{"formula": "TmTlTe2", "sg": "R-3m", "xc": "r2SCAN+rVV10", "heat capacity at constant volume (50 K) [J/(mol K)]": 63.6, "heat capacity at constant volume (100 K) [J/(mol K)]": 87.6, "heat capacity at constant volume (200 K) [J/(mol K)]": 96.4, "heat capacity at constant volume (298 K) [J/(mol K)]": 98.4, "heat capacity at constant volume (600 K) [J/(mol K)]": 99.2, "heat capacity at constant volume (1000 K) [J/(mol K)]": 99.6}
{"formula": "PdNb3", "sg": "Cmmm", "xc": "PBEsol+DMFT", "electronic specific heat coefficient Cel/T [mJ/(mol K²)]": 9.184}
{"formula": "Ti2TaS6", "sg": "P-31m", "xc": "r2SCAN+rVV10", "E_hull [meV/atom]": 0.0, "E_coh [eV per atom]": 5.49, "total density of states (TDOS) at EF [per eV per atom]": 0.40, "unrenormalised electronic heat capacity coefficient [mJ/(mol K²)]": 8.55, "calculated density [g/cm3]": 4.47, "energy of formation including the spin-orbit interaction [eV per atom]": -1.420}
{"formula": "hcp Ru", "sg": "P63/mmc", "xc": "LDA", "entropy S at T = 298.15 K [J/(mol K)]": 27.22, "experiment": "standard entropy 28.53 J/(mol K) (hcp, 298 K)"}
{"formula": "ErMo6S8", "sg": "R-3", "xc": "r²SCAN", "E_hull [meV/atom]": 0.0, "total density of states (TDOS) at EF [per eV per atom]": 0.37, "unrenormalised electronic heat capacity coefficient [mJ/(mol K²)]": 13.1, "calculated density [g/cm3]": 6.13}
{"formula": "Bi2AgF11", "sg": "Ibam", "xc": "r²SCAN", "E_hull [meV/atom]": 49, "E_coh [eV per atom]": 3.10, "total density of states (TDOS) at EF [per eV per atom]": 0.13, "unrenormalised electronic heat capacity coefficient [mJ/(mol K²)]": 4.2, "calculated density [g/cm3]": 5.56, "energy of formation including the spin-orbit interaction [eV per atom]": -1.798}
{"formula": "Ti6CoZn", "sg": "I4/mmm", "xc": "r²SCAN", "E_hull [meV/atom]": 60, "E_coh [eV per atom]": 4.40, "total density of states (TDOS) at EF [per eV per atom]": 0.81, "unrenormalised electronic heat capacity coefficient [mJ/(mol K²)]": 15.20, "calculated density [g/cm3]": 5.40}
{"formula": "GaFeMnCr", "sg": "I-4m2", "xc": "r²SCAN", "E_hull [meV/atom]": 87, "E_coh [eV per atom]": 3.60, "total density of states (TDOS) at EF [per eV per atom]": 0.77, "unrenormalised electronic heat capacity coefficient [mJ/(mol K²)]": 7.24, "calculated density [g/cm3]": 7.26}
{"formula": "CoEuOSe", "sg": "P6_3mc", "xc": "r²SCAN", "E_hull [meV/atom]": 0.0, "E_coh [eV per atom]": 4.90, "total density of states (TDOS) at EF [per eV per atom]": 0.35, "unrenormalised electronic heat capacity coefficient [mJ/(mol K²)]": 3.28, "calculated density [g/cm3]": 6.78}
{"formula": "Y6PN2S3", "sg": "C2/m", "xc": "r²SCAN", "E_hull [meV/atom]": 65, "E_coh [eV per atom]": 5.94, "total density of states (TDOS) at EF [per eV per atom]": 0.28, "unrenormalised electronic heat capacity coefficient [mJ/(mol K²)]": 7.9, "calculated density [g/cm3]": 4.95}
{"formula": "Au3Zn4", "sg": "Immm", "xc": "r²SCAN", "E_hull [meV/atom]": 17, "E_coh [eV per atom]": 2.51, "total density of states (TDOS) at EF [per eV per atom]": 0.24, "unrenormalised electronic heat capacity coefficient [mJ/(mol K²)]": 3.99, "calculated density [g/cm3]": 13.04, "energy of formation including the spin-orbit interaction [eV per atom]": -0.211}
{"formula": "Al2Ga3Ag6", "sg": "R-3m", "xc": "r²SCAN", "E_hull [meV/atom]": 65, "E_coh [eV per atom]": 2.97, "total density of states (TDOS) at EF [per eV per atom]": 0.32, "unrenormalised electronic heat capacity coefficient [mJ/(mol K²)]": 8.4, "calculated density [g/cm3]": 8.18}
{"formula": "LaScNi2Si2", "sg": "P-3m1", "xc": "r²SCAN", "E_hull [meV/atom]": 0.0, "E_coh [eV per atom]": 5.27, "total density of states (TDOS) at EF [per eV per atom]": 0.41, "unrenormalised electronic heat capacity coefficient [mJ/(mol K²)]": 5.76, "calculated density [g/cm3]": 5.64}
{"formula": "doubly substituted Cu3Sn (Cu → Pt at 6 of 30 Cu sites, Sn → Al at 3 of 10 Sn sites)", "xc": "r²SCAN", "volume change relative to the constituent elements [%]": -7.85, "ΔHf [eV/atom]": -0.214, "E_hull (compound itself excluded from the hull) [eV/atom]": 0.075}
{"formula": "Pd2WNbSi2", "sg": "P2_1/m", "xc": "PBEsol+DMFT", "electronic specific heat coefficient Cel/T [mJ/(mol K²)]": 5.772}
{"formula": "RuNb3", "sg": "Pm-3n", "xc": "r²SCAN", "isotropically averaged linear thermal expansion coefficient (TEC) at 300 K [10⁻⁶/K]": 5.608, "Grüneisen constant γ at 300 K": 1.578, "CP(T = 300 K) [J/(mol K)]": 96.68, "entropy S at T = 298.15 K [J/(mol K)]": 127.00}
{"formula": "AlAu4Cu3", "sg": "I4/mmm", "xc": "r²SCAN", "E_hull [meV/atom]": 0.0, "E_coh [eV per atom]": 3.78, "total density of states (TDOS) at EF [per eV per atom]": 0.28, "unrenormalised electronic heat capacity coefficient [mJ/(mol K²)]": 5.28, "calculated density [g/cm3]": 14.09, "energy of formation including the spin-orbit interaction [eV per atom]": -0.173}
{"formula": "Sc5Ga2Te2", "sg": "Cmce", "xc": "r²SCAN", "E_hull [meV/atom]": 0.0, "E_coh [eV per atom]": 4.36, "total density of states (TDOS) at EF [per eV per atom]": 0.42, "unrenormalised electronic heat capacity coefficient [mJ/(mol K²)]": 8.91, "calculated density [g/cm3]": 5.14, "energy of formation including the spin-orbit interaction [eV per atom]": -0.985}
{"formula": "Sr5Au2", "sg": "C2/c", "xc": "r²SCAN", "E_hull [meV/atom]": 0.0, "E_coh [eV per atom]": 2.77, "total density of states (TDOS) at EF [per eV per atom]": 0.82, "unrenormalised electronic heat capacity coefficient [mJ/(mol K²)]": 13.51, "calculated density [g/cm3]": 5.03, "energy of formation including the spin-orbit interaction [eV per atom]": -0.519}
{"formula": "half-Heusler NiZrGe", "xc": "r²SCAN", "heat capacity at constant volume (50 K) [J/(mol K)]": 12.3, "heat capacity at constant volume (100 K) [J/(mol K)]": 40.8, "heat capacity at constant volume (200 K) [J/(mol K)]": 63.3, "heat capacity at constant volume (298 K) [J/(mol K)]": 69.3, "heat capacity at constant volume (600 K) [J/(mol K)]": 73.5, "heat capacity at constant volume (1000 K) [J/(mol K)]": 74.4}
{"formula": "Zn4ZrSc", "sg": "Immm", "xc": "r²SCAN", "E_hull [meV/atom]": 17, "E_coh [eV per atom]": 2.97, "total density of states (TDOS) at EF [per eV per atom]": 0.65, "unrenormalised electronic heat capacity coefficient [mJ/(mol K²)]": 9.18, "calculated density [g/cm3]": 6.46}
{"formula": "CrGePO", "sg": "P4/nmm", "xc": "r²SCAN", "E_hull [meV/atom]": 459, "E_coh [eV per atom]": 4.07, "total density of states (TDOS) at EF [per eV per atom]": 0.16, "unrenormalised electronic heat capacity coefficient [mJ/(mol K²)]": 1.52, "calculated density [g/cm3]": 4.12}
{"formula": "L12 Co3Al", "case": "+1.5% biaxial strain in the (001) plane", "xc": "PBEsol+DMFT", "electronic specific heat coefficient Cel/T [mJ/(mol K²)]": 41.40}
{"formula": "SnAu3La2Ge4", "sg": "P-4m2", "xc": "r²SCAN", "E_hull [meV/atom]": 100, "E_coh [eV per atom]": 4.21, "total density of states (TDOS) at EF [per eV per atom]": 0.38, "unrenormalised electronic heat capacity coefficient [mJ/(mol K²)]": 8.9, "calculated density [g/cm3]": 9.59, "energy of formation including the spin-orbit interaction [eV per atom]": -0.540}